First-principles data

AlFeSr2PO3 (P4/nmm)
functional: DFT-r2SCAN
formation energy from the elements: -2.47 eV/atom

Zr2AsSe6 (C2/m)
functional: r2SCAN+rVV10
per-atom electron population of the occupied Zr(4d) states: 2.7
per-atom electron population of the occupied As(4s) states: 1.8
centroid of the occupied As 4s PDOS (EF = 0): -10.53 eV
per-atom electron population of the occupied As(4p) states: 2.7
per-atom electron population of the occupied Se(4p) states: 4.4
centroid of the occupied Se 4p PDOS (EF = 0): -2.20 eV